InGa2Al2As4P in Cm by GGA-PBE → unit cell volume (20 atoms) 481.6 Å³
LaZrCo2Sn2 in P-3m1 by MACE-MPA-0 (machine-learned potential) → unit-cell volume 128.2 Å³, number of atoms in the cell 6
Ta8Al in I4/mmm by GGA-PBE → cell volume V 325.1 Å³, number of formula units Z 2
Ti8O15 in C2/m by r²SCAN → unit cell volume 515.2 Å³, number of atoms in the cell 46
Ba6PdN in C2/m by r2SCAN+rVV10 → volume of the unit cell (16 atoms) 721.6 Å³
Li13InNb14O28 in R3 by r²SCAN → conventional cell volume (hexagonal axes, 168 atoms) 1690 Å³, volume per atom 10.06 Å³
NaSrCdBi in F-43m by rev-vdW-DF2 → unit-cell volume 490.0 Å³, number of formula units Z 4
TaPtSe5 in Cmcm by r2SCAN+D3(BJ) → volume of the conventional unit cell 631.2 Å³, number of atoms in the cell 28
TaIrCoNi in I-4m2 by GGA-PBEsol → unit cell volume 103.8 Å³, number of formula units Z 2
Fr3At2IBr3Cl3 in Cm by PET-MAD-S 1.6+D3(BJ) (machine-learned potential) → volume of the conventional unit cell 916.0 Å³, number of formula units Z 2
Rb4BrF3 in Pm-3m by GGA-PBE → unit-cell volume 242.8 Å³, number of formula units Z 1
tin monoxide in C2/c by optB86b-vdW → unit cell volume 338.7 Å³, number of atoms in the cell 16
La2NbVO8 in I-4 by GGA-PBEsol → unit cell volume 325.8 Å³, number of formula units Z 2
K2CuNbSe4 in Fddd by r2SCANh → unit cell volume (Z = 8) 1889 Å³, volume per atom 29.51 Å³
CdZnSnGeO6 in R3 by MACE-MPA-0 (machine-learned potential) → unit cell volume (hexagonal axes) 381.7 Å³, number of formula units Z 3
Rb5NaSe3 in P-62m by PET-MAD-S 1.6 (machine-learned potential) → conventional cell volume 366.0 Å³, number of formula units Z 1, volume per atom 40.67 Å³